Computed values

At the Boltzmann transport at a constant relaxation time (r²SCAN's bands fitted to HSE06's, with spin-orbit coupling) level, HgP2 (P63/mmc) shows a (S²σ)_max for electron doping (CRTA, τ = 10 fs, T = 600 K) of 66.4 μW/(cm K²), a (S²σ)_max for electron doping along the highest-PF axis (CRTA, τ = 10 fs, T = 600 K) of 79.2 μW/(cm K²), a power factor S²σ at optimal hole doping at 600 K for a relaxation time of 10 fs of 108.2 μW/(cm K²), a maximum p-type power factor along the best axis at 600 K (τ = 10 fs) of 109.1 μW/(cm K²), an undoped Seebeck coefficient at 600 K of -111 μV/K and a conductivity mass for n-type doping of 10²¹ cm⁻³ at 600 K of 0.24 m_0.